r2SCAN run on Ag2P2O7 (C2/c) finished: Ag root mean square displacement (1D RMSD) at 0 K = 0.041 Å, P root mean square displacement (1D RMSD) at 0 K = 0.043 Å, O root mean square displacement (1D RMSD) at 0 K = 0.063 Å
SCAN run on Ta2Mo (P4/mmm) finished: density of states N(E) averaged over approximately E_F ± 0.2 eV = 0.875 states/eV per atom